Calculations on NiAl(110) on MoB(112) (α-MoB structure) with r²SCAN+rVV10 yield an ideal work of separation (W_sep) of 3.49 J/m2, a work of adhesion (capped at twice the metal surface energy) of 3.49 J/m2, a θc of 41 degrees and a metal–substrate distance of 1.62 Å.